DFT results

## NiPtHfO6 (space group P4_2nm, no. 102)
r2SCAN+U results
electron mass (in the ab plane): 3.8 m_e

## BaHgS2 (space group R-3m, no. 166)
DFT (PBEsol) results
formation energy: -1.13 eV per atom

## Cs2Li2UTe4 (space group C2/m, no. 12)
r2SCAN+rVV10 results
energy above hull: 0.0 meV/atom
cohesive energy: 3.57 eV/atom
density: 5.36 g/cm³
formation energy with spin-orbit coupling: -1.256 eV/atom

## MnMoN (space group Pmn21), double counting: following, bands: r2scan, kelvin: 600
r2SCAN+DMFT at 600 K, paramagnetic results
paramagnet's gap by DMFT: 0.0 eV
paramagnet's largest lasting local moment along one axis by DMFT: 2.39 μB
largest instantaneous local moment along one axis by DMFT: 2.93 μB

## TiNb3Mn4 (space group P4/mmm)
DFT (r2SCAN) results
unscreened plasma energy of free electrons: 5.10 eV
least unscreened plasma energy over polarisations: 4.87 eV
lowest plasmon: 11.07 eV
sunlight absorbed by an opaque piece: 40 %
daylight through a 10 nm film: 8 %
width of hyperbolic range: 0.00 eV

## CaZn2(O2)(PO4)2 (space group C2/c, no. 15)
DFT (r2SCAN) results
calculated least direct gap: 1.83 eV

## Bi2MgPtO6 (space group P2_1/c, no. 14)
r2SCAN + SOC results
undoped Seebeck coefficient with scattering by density of states (900 K): -900 μV/K

## NiRhZnIn (space group Pmmm)
DFT (r2SCAN) results
elastic constant (C44): 69.1 GPa
elastic constant (C55): 105 GPa
elastic constant (C66): 104 GPa

## Mg3Zn2O5 (space group Immm)
DFT (PBEsol) results
calculated band gap: 2.59 eV

## C13H19NO3 (space group P-1, no. 2)
r2SCAN+rVV10 results
mean Bader basin volume (C): 8.7 Å³
mean Bader basin volume (H): 5.7 Å³
mean Bader basin volume (O): 15.7 Å³
mean Bader basin volume (N): 12.8 Å³

## CsBr(110) (Pm-3m)/ZnTe(110) (F-43m) stack
r2SCAN+rVV10 results
work of separation: 0.224 J/m²
shortest distance across: 3.97 Å
interface dipole: -0.180 eV

## Cd2SiO4 (cadmium orthosilicate) (space group Pnma, no. 62), (210) face
DFT (r2SCAN) results
surface ionization energy: 6.59 eV

## MnRuSe2 (space group P-4m2)
r2SCAN+rVV10 results
elastic constant (C11): 91.6 GPa
elastic constant (C12): 41.7 GPa
elastic constant (C13): 16.9 GPa
elastic constant (C33): 38.2 GPa
elastic constant (C44): 15.6 GPa
elastic constant (C66): 61.9 GPa

## Y4Sb3Se (space group Cmmm, no. 65)
DFT (r2SCAN) results
volume: 28.5 Å³ per atom

## K2TlGaBr4 (space group P2/m, no. 10)
r2SCAN+rVV10 results
electrons per atom (filled shells, K 3p): 6.0
band centre from the valence band top (filled shells, K 3p): -12.39 eV
electrons per atom (filled shells, Tl 6s): 2.0
band centre from the valence band top (filled shells, Tl 6s): -3.33 eV
electrons per atom (filled shells, Tl 6p): 0.8
electrons per atom (filled shells, Ga 4s): 2.0

## Ta3Ir2PtAl2Sb (space group I-4m2, no. 119)
DFT (r2SCAN) results
net magnetic moment: 0.00 μB per atom

## TiCu2Zn (space group Fm-3m)
DFT (PBEsol) results
elastic constant C44: 108.0 GPa
Poisson's ratio (Hill average): 0.326

## La3Lu2Ga3O12 (lanthanum lutetium gallium garnet) (space group Ia-3d, no. 230)
an optimally tuned hybrid with spin-orbit coupling results
calculated band gap: 5.57 eV

## ScSbS3 (space group Pnma, no. 62)
r2SCANh, of the electrons alone, at long wavelengths results
birefringence: 0.222
refractive index: 2.654

## MnF3 (manganese(III) fluoride) (space group C2/c, no. 15), parallel spins
vdW-DF-cx+U results
remark: doubtful: it relaxed to a cell whose proportions differ from the given one's by over 8%
largest spin moment on one atom: 3.904 μB
experiment: MnF3 (monoclinic, C2/c): ordered moment 4 μB (for Mn, 4.2 K)

## KLaSiS4 (space group P2_1, no. 4), calculated at 300 K
r2SCAN+rVV10 results
frequency below which heat is carried in 100 nm grains (50%): 39 cm-1
frequency below which heat is carried in 100 nm grains (90%): 244 cm-1

## InGe2NbO8 (space group I-4m2, no. 119)
DFT (r2SCAN) results
mean Bader charge (In): 2.10 e
mean Bader charge (Ge): 2.47 e
mean Bader charge (Nb): 2.94 e
mean Bader charge (O): -1.25 e

## Ba3Ag2Au3 (space group Cmcm, no. 63)
DFT (r2SCAN) results
mean Bader basin volume (Ba): 28.8 Å³
mean Bader basin volume (Ag): 26.9 Å³
mean Bader basin volume (Au): 33.8 Å³

## Cu3PSe2S2 (space group Pmn21), S on Se's site, site 2a at 0 0.82 0.13, in the growth that favours it most
r2SCAN with HSE06 band edges results
remark: further charges may be stable
formation energy with Fermi level at valence band top (charge 0): -0.06 eV